{"compound": "Be2Si2AsP3", "space_group": "#5", "method": "DFT (r2SCAN)", "volume of the unit cell [Å³]": 275.5, "number of formula units Z": 2, "volume per atom [Å³]": 17.22}
{"compound": "LaSi2TaO8", "space_group": "#119", "method": "MACE-MPA-0 (machine-learned potential)", "volume of the conventional unit cell (Z = 2) [Å³]": 290.4}
{"compound": "BaSr2S3", "space_group": "#15", "method": "DFT (r2SCAN)", "volume of the conventional unit cell [Å³]": 707.1, "number of atoms in the cell": 24}
{"compound": "YPt2B2C (yttrium platinum borocarbide)", "space_group": "#139", "method": "DFT-PBE", "unit cell volume [Å³]": 156.0, "number of formula units Z": 2, "volume per atom [Å³]": 13.00}
{"compound": "Ni2B (dinickel boride)", "space_group": "#140", "method": "r2SCAN+rVV10", "unit cell volume (Z = 4) [Å³]": 101.5, "volume per atom [Å³]": 8.460}
{"compound": "La3Ga6SiGe5", "space_group": "R3", "method": "DFT-PBEsol", "volume of the conventional unit cell (hexagonal axes) [Å³]": 990.8, "number of atoms in the cell": 45}
{"compound": "Pb2Rh2O7 pyrochlore", "method": "SCAN", "conventional cell volume (88 atoms) [Å³]": 1050}
{"compound": "Ba3Sb2P4", "space_group": "#14", "method": "DFT (r2SCAN)", "cell volume V (36 atoms) [Å³]": 1120, "volume per atom [Å³]": 31.11}
{"compound": "ScAg2Al", "space_group": "#225", "method": "DFT-PBEsol", "cell volume (16 atoms) [Å³]": 276.1, "volume per atom [Å³]": 17.26}
{"compound": "RhAuAl2", "space_group": "Amm2", "method": "DFT (r2SCAN)", "cell volume [Å³]": 122.5, "number of atoms in the cell": 8}
{"compound": "CoIn6Bi2", "space_group": "P-62m", "method": "MACE-MPA-0 (machine-learned potential)", "unit cell volume [Å³]": 234.1, "number of formula units Z": 1}
{"compound": "La3Ge2Si", "space_group": "#62", "method": "DFT (r2SCAN)", "cell volume (24 atoms) [Å³]": 639.1, "volume per atom [Å³]": 26.63}
{"compound": "Ti3Cu", "space_group": "#223", "method": "DFT (LDA)", "unit cell volume (8 atoms) [Å³]": 115.2}
{"compound": "CaThGa4", "space_group": "#191", "method": "DFT-PBEsol", "volume of the conventional unit cell (Z = 1) [Å³]": 131.3}
{"compound": "In4Al3P2Sb5", "space_group": "#160", "method": "r2SCAN0+SOC", "conventional cell volume (hexagonal axes, 42 atoms) [Å³]": 1231}
{"compound": "HfBeB", "space_group": "#187", "method": "DFT-PBE", "unit cell volume (Z = 1) [Å³]": 33.93}